First-principles data

BiGeSBr₃ [P3m1] was studied in r²SCAN+D4, where its volume of the unit cell equals 179.9 Å³ and its number of atoms in the cell equals 6.
Pb4MgS5 [R-3m] was studied in HSE06, where its unit cell volume (hexagonal axes, 30 atoms) equals 741.7 Å³ and its volume per atom equals 24.72 Å³.
Within optB86b-vdW, RhGe [Pnma] is found to have a unit cell volume (8 atoms) of 122.9 Å³.
Within r²SCAN, scheelite LuVO₄ is found to have a unit cell volume of 271.4 Å³, a number of atoms in the cell of 24 and a volume per atom of 11.31 Å³.
ZnHgSe₂ [P3m1] was studied in r²SCAN+SOC, where its volume of the unit cell equals 207.1 Å³ and its number of formula units Z equals 2.
Within r²SCAN, CaTi₂N₃ [Immm] is found to have a unit cell volume of 142.2 Å³ and a number of formula units Z of 2.
LaPtSn₂Si [I4mm] was studied in HSE06, where its cell volume equals 227.7 Å³, its number of formula units Z equals 2 and its volume per atom equals 22.77 Å³.
Ga₄P₂AsSb [Amm2] was studied in r²SCAN, where its unit cell volume equals 366.2 Å³, its number of formula units Z equals 2 and its volume per atom equals 22.89 Å³.
Within r²SCAN+U, LiFeP₃O₉ [P2₁2₁2₁] is found to have a conventional cell volume (56 atoms) of 632.2 Å³.
Within AM05, Ti₂Ru₃Al [P4/mmm] is found to have a volume of the conventional unit cell (6 atoms) of 82.51 Å³ and a volume per atom of 13.75 Å³.
TaCr2 [P63/mmc] was studied in r²SCAN, where its unit cell volume equals 164.1 Å³ and its number of atoms in the cell equals 12.
CsCuO [I4₁/acd] was studied in r²SCAN+U, where its unit cell volume equals 1167 Å³ and its number of formula units Z equals 16.
body-centered cubic K was studied in PBE+D4, where its volume of the conventional unit cell (2 atoms) equals 141.3 Å³.
Within PBEsol, InAlGaAs₃ [C222₁] is found to have a unit cell volume of 586.8 Å³, a number of atoms in the cell of 24 and a volume per atom of 24.45 Å³.
Sc3CoAl3Ga2 [P-62m] was studied in optB88-vdW, where its cell volume (Z = 1) equals 153.5 Å³ and its volume per atom equals 17.06 Å³.
Tl₂HfO₃ [Cmcm] was studied in r²SCAN, where its cell volume V equals 446.9 Å³ and its number of atoms in the cell equals 24.